First-principles data

formula; space group; case; functional; remark; result
B19 MoRh; -; strained +1.5% in shear between [100] and [001]; r²SCAN; -; "density of states within about 0.2 eV of the Fermi level 0.744 states/eV per atom; mean Fermi velocity 5.206 10⁵ m/s; energy relative to the unstrained cell 0.836 meV/atom; shear stress 1.443 GPa"
Zr3VTe8; R-3m; 2D sheet, 2L; r²SCAN; -; density of states within about 0.2 eV of the Fermi level 0.433 states/eV per atom
AgGa2Zn5; C2/m; on the lattice of AgGa2Al5; DFT-LDA; -; density of states within about 0.2 eV of the Fermi level 0.304 states/eV per atom
ZrRu4Si3; P4/mmm; -; r2SCAN+rVV10; -; density of states within about 0.2 eV of the Fermi level 0.195 states/eV per atom
MnCu3Al4; P4/mmm; (110) slab, 6.2 Å slab; HSE; -; "density of states within about 0.2 eV of the Fermi level 0.257 states/eV per atom; spin polarisation near the Fermi level -24.25 %; largest spin moment on one atom 4.132 μB"
Ti3Mo2Cu; P4/mmm; -; DFT-LDA; -; density of states within about 0.2 eV of the Fermi level 1.065 states/eV per atom
1T-palladium diselenide; -; external pressure of 4 GPa; rVV10; -; "density of states within about 0.2 eV of the Fermi level 0.433 states/eV per atom; mean Fermi velocity 5.701 10⁵ m/s"
Ru3Rh2Co2; R-3m; -; BEEF-vdW; -; "density of states within about 0.2 eV of the Fermi level 1.333 states/eV per atom; spin polarisation near the Fermi level -9.92 %; largest spin moment on one atom 1.565 μB"
Rh2Ge; P-62m; on the lattice of Pd2Ge; optB88-vdW; -; density of states within about 0.2 eV of the Fermi level 1.161 states/eV per atom
Ni5LiP; P4/mmm; -; r2SCAN-L; -; "density of states within about 0.2 eV of the Fermi level 0.910 states/eV per atom; spin polarisation near the Fermi level -47.56 %; largest spin moment on one atom 0.330 μB"
Nb2WS4Se2; Cm; sheet, 2 layers; DFT-LDA; -; density of states within about 0.2 eV of the Fermi level 0.661 states/eV per atom
YPdGa; P-62m; biaxial ε_∥ = -1.6%, (0001) plane; GGA-PBEsol; doubtful; density of states within about 0.2 eV of the Fermi level 0.677 states/eV per atom
Rh3AsP; I212121; -; HISS; -; density of states within about 0.2 eV of the Fermi level 0.312 states/eV per atom
TiV4; Fmmm; -; GGA-PBEsol; -; density of states within about 0.2 eV of the Fermi level 1.727 states/eV per atom
WMoRu6; P-6m2; -; GGA-PBEsol; -; "density of states within about 0.2 eV of the Fermi level 1.000 states/eV per atom; shear modulus (Hill average) 185.1 GPa; Young's modulus (Hill average) 468.8 GPa; elastic constant C11 565.1 GPa; elastic constant C12 223.9 GPa; elastic constant C13 198.5 GPa"
Mn2FeZn; P4/mmm; -; BEEF-vdW; -; "density of states within about 0.2 eV of the Fermi level 0.963 states/eV per atom; mean Fermi velocity 2.246 10⁵ m/s; spin polarisation near the Fermi level 21.24 %; largest spin moment on one atom 2.551 μB"
CrAg3S4; P-43m; -; TASK; -; "density of states within about 0.2 eV of the Fermi level 0.464 states/eV per atom; spin polarisation near the Fermi level 63.27 %; largest spin moment on one atom 2.204 μB"
Ga3AlBi3As; Pm; with the lattice vectors of Ga3AlSb3As; rVV10; -; density of states within about 0.2 eV of the Fermi level 0.077 states/eV per atom
VTiCN; P2/m; -; DFT-LDA; -; density of states within about 0.2 eV of the Fermi level 0.419 states/eV per atom
LaAu; Pm-3m; -; HSE; -; "density of states within about 0.2 eV of the Fermi level 0.583 states/eV per atom; mean Fermi velocity 7.736 10⁵ m/s"
Ta8Ni; I4/mmm; -; GGA-PBEsol; -; density of states within about 0.2 eV of the Fermi level 0.868 states/eV per atom
Ni4AuIn; C2/m; external pressure of 2.5 GPa; BEEF-vdW; -; density of states within about 0.2 eV of the Fermi level 1.313 states/eV per atom
Fe5Co2Ni; F222; -; GGA-PBEsol; -; "density of states within about 0.2 eV of the Fermi level 1.094 states/eV per atom; spin polarisation near the Fermi level -38.64 %; largest spin moment on one atom 2.488 μB"
Y3FeMg5; P-62m; with the lattice vectors of Y3FeIn5; HISS; -; "density of states within about 0.2 eV of the Fermi level 0.687 states/eV per atom; spin polarisation near the Fermi level -6.09 %; largest spin moment on one atom 3.050 μB"
BaSrMg; Imma; -; HSE; -; density of states within about 0.2 eV of the Fermi level 1.072 states/eV per atom
Au2Ge2BiSb; Pm; +1% uniaxial strain parallel to [001]; HSE; doubtful: it relaxed to a cell whose proportions differ from the given one's by over 8%; "density of states within about 0.2 eV of the Fermi level 0.399 states/eV per atom; energy relative to the unstrained cell 0.444 meV/atom; uniaxial stress, positive in tension 0.526 GPa"
Sr2SnRuO6; C2/m; -; r²SCAN; doubtful; density of states within about 0.2 eV of the Fermi level 0.407 states/eV per atom
Ca2Fe2N3; C2/m; -2.4% uniaxial strain parallel to [010]; r²SCAN; -; "density of states within about 0.2 eV of the Fermi level 0.641 states/eV per atom; energy relative to the unstrained cell 3.156 meV/atom; uniaxial stress, positive in tension -3.392 GPa"
SnB; R3m; -; GGA-PBEsol; -; "density of states within about 0.2 eV of the Fermi level 0.268 states/eV per atom; mean Fermi velocity 10.48 10⁵ m/s; Drude plasma energy (mean over directions) 7.440 eV; Drude plasma energy (in the basal plane) 8.244 eV; Drude plasma energy (along c) 5.489 eV; resistivity times mean free path, ρλ (mean over directions) 11.19 10⁻¹⁶ Ω m²"
Y6AlSn; P4/mmm; with the lattice vectors of Sc6AlSn; r²SCAN; -; density of states within about 0.2 eV of the Fermi level 0.958 states/eV per atom
HfAuIn; P-6m2; -; BEEF-vdW; -; "density of states within about 0.2 eV of the Fermi level 0.569 states/eV per atom; mean Fermi velocity 4.763 10⁵ m/s"
Mn2CrGeN; I4/mcm; (100) surface, 7.8 Å film; HSE; -; "density of states within about 0.2 eV of the Fermi level 0.170 states/eV per atom; spin polarisation near the Fermi level -9.74 %; largest spin moment on one atom 3.364 μB"